First-principles data

| Compound | Symmetry | Case | Functional | ΔE_O* (HSE06+D4) [eV] | ΔE_S* (HSE06+D4) [eV] | Oxygen adsorption energy minus sulfur adsorption energy using HSE06 with the D4 dispersion correction [eV] |
|---|---|---|---|---|---|---|
| Al2SbP | I-42d | (102) surface | the study of adsorption in HSE06+D4 (starting from r2SCAN+rVV10's structures) | 0.08 | -0.62 | 0.697 |